Calculated properties

With r2SCAN+rVV10, we obtain for Ta4FeTe4 (space group Pbam, #55) a Fe-projected spin moment magnitude from a calculation with spin-orbit coupling of 1.41 μB. With DFT-r2SCAN, we obtain for Ta5GaAlSn (space group Fmmm) an average volume of tantalum atoms by Bader partitioning of 17.5 Å³, an average volume of gallium atoms by Bader partitioning of 17.0 Å³, an average volume of aluminum atoms by Bader partitioning of 13.5 Å³ and an average volume of tin atoms by Bader partitioning of 21.5 Å³. Calculations on holes in PbZr3O4F6 (space group Fm-3m) with r2SCAN with spin–orbit coupling yield a thermopower at 900 K for a doping level of 1e+18 cm⁻³ of 616 μV K⁻¹, a thermopower at 900 K for a doping level of 1e+19 cm⁻³ of 418 μV K⁻¹, a thermopower at 900 K for a doping level of 1e+20 cm⁻³ of 226 μV K⁻¹ and a thermopower at 900 K for a doping level of 1e+21 cm⁻³ of 78 μV K⁻¹. Calculations on Ni2Sr2As2N (space group C2/m, #12) with DFT-r2SCAN yield an elastic modulus c11 of 129 GPa, an elastic modulus c12 of 40.8 GPa, an elastic modulus c13 of 39.5 GPa, an elastic modulus c22 of 145 GPa, an elastic modulus c23 of 52.7 GPa and an elastic modulus c33 of 97.8 GPa. With MS-B86bl, we obtain for Pt4LiCa2Ge3 (space group P-4m2, #115) a cell volume per atom of 18 Å^3/atom. With r2SCAN+rVV10, we obtain for PtRb2As2S6 (space group P-3, #147) a me* of 1.10 m₀. Calculations on Sn4Ag3KGe3Si3As12 (space group R3, #146) with DFT-HSE06 yield a calculated smallest direct gap of 0.65 eV. With DFT-HSE06, we obtain for TiLiKRbOF5 (space group Imm2, #44) a lowest zone-center optical phonon frequency (negative if imaginary) of 91.40 cm^-1. Calculations on CuLuYO2 (space group I4mm, #107) with optPBE-vdW yield a cell volume per atom of 17 Å^3/atom. With r2SCAN+rVV10, we obtain for FrSb (space group P212121) a distance to the convex hull of 0.0 meV per atom, a D_calc of 5.91 g/cm3 and a formation energy per atom including spin-orbit coupling of -0.565 eV per atom. With DFT-HSE06, we obtain for AlBi2Te2BrCl4 (space group C2/c, #15) a calculated smallest direct gap of 1.55 eV, a calculated energy gap including spin-orbit interaction of 0.66 eV and a calculated lowest direct bandgap including spin-orbit interaction of 0.66 eV. With DFT-r2SCAN, we obtain for Al2RhV2 (space group I4/mmm, #139) a PDOS(EF) of vanadium 3d orbitals per eV per atom of V of 0.83, a PDOS(EF) of rhodium 4d orbitals per eV per atom of Rh of 0.36 and a PDOS(EF) of aluminum 3p orbitals per eV per atom of Al of 0.19. With r2SCAN with HSE06 band edges, we obtain for a vacant O site (Va_{O}) in UO2Cl2 (space group Pnma, #62) (site 4c at 0.3 0.25 0.94, in equilibrium with the phases into which the crystal would decompose) (remark: further charges may be stable) a formation energy in the +2 charge state with the Fermi level at the valence band maximum of -1.11 eV, a formation energy in the +1 charge state with the Fermi level at the valence band maximum of -0.63 eV and a formation energy in the 0 charge state with the Fermi level at the valence band maximum of 1.14 eV. Calculations on Ta3TiN6 (space group F222, #22) with DFT-r2SCAN yield a D_calc of 9.48 g/cm3, an energy relative to competing phases of 139 meV per atom, a cohesive energy of 7.00 eV per atom and a density of states at the Fermi energy of 0.19 per eV per atom. Calculations on SrSb2F12 (space group P-1) with r2SCAN+rVV10 yield a ΔHf of -2.9 eV per atom. Calculations on InScTe3 (space group C2/m, #12) with r2SCAN, on the structure from HSEsol yield a r2SCAN electronic dielectric constant ε∞ of 10.90. With r2SCAN+rVV10 with HSE06 band edges, we obtain for BaS(100) deposited on SnTe(100), coincidence cell 2 a band offset VBM(BaS) − VBM(SnTe) of -1.69 eV and a band offset CBM(BaS) − CBM(SnTe) of 1.12 eV. Calculations on VCr2ScO6 (space group R3, #146) (at 300 K) with r2SCAN+U yield a lattice thermal conductivity of 19 W/(m K), a lattice contribution to thermal conductivity in the isotopically pure limit of 19 W/(m K), a κL at 100 nm grain size of 11 W/(m K), a lattice thermal diffusivity of 6.5 mm²/s, a volumetric specific heat at constant volume of 2.97 MJ/(m³ K) and a heat-capacity-weighted anharmonic linewidth-to-frequency ratio in percent of 0.96. With DFT-r2SCAN, we obtain for Ni8Mg (space group I4/mmm, #139) an average volume of magnesium atoms by Bader partitioning of 4.7 Å³ and an average volume of nickel atoms by Bader partitioning of 11.8 Å³. Calculations on a neutral As vacancy in CaMg2As2 (space group P-3m1) (As-rich) with DFT-r2SCAN yield a formation energy before relaxation of 4.63 eV. With r2SCAN+rVV10 with HSE06 band edges, we obtain for antisite Zn on the Se sublattice (Zn_{Se}) in ZnMgSe2 (space group I-42d, #122) (remark: further charges may be stable) a no. of unpaired electrons for defect charge +4 of 0.00, a no. of unpaired electrons for defect charge +2 of 0.00, a no. of unpaired electrons for defect charge +1 of 1, a no. of unpaired electrons for defect charge 0 of 0.00 and a no. of unpaired electrons for defect charge -1 of 1. With HSE06 with spin–orbit coupling, we obtain for electrons in Zr3TiO8 (space group I-42m) a thermopower at 900 K for a doping level of 1e+18 cm⁻³ of -822 μV K⁻¹, a thermopower at 900 K for a doping level of 1e+19 cm⁻³ of -623 μV K⁻¹, a thermopower at 900 K for a doping level of 1e+20 cm⁻³ of -425 μV K⁻¹ and a thermopower at 900 K for a doping level of 1e+21 cm⁻³ of -227 μV K⁻¹. Calculations on VIr3(110) on top of HfN(100) with r2SCAN+rVV10 yield a work of separation of 3.78 J m-2, a shortest interatomic distance across the interface of 2.16 angstrom and a ΔΦ (VIr3 relative to HfN) of 2.63 eV. Calculations on electrons in the conduction band of PdS2 (space group C2/m, #12) with HSE06 with spin–orbit coupling yield a thermopower at 600 K for a doping level of 1e+18 cm⁻³ of -641 μV K⁻¹, a thermopower at 600 K for a doping level of 1e+19 cm⁻³ of -445 μV K⁻¹, a thermopower at 600 K for a doping level of 1e+20 cm⁻³ of -253 μV K⁻¹ and a thermopower at 600 K for a doping level of 1e+21 cm⁻³ of -100 μV K⁻¹.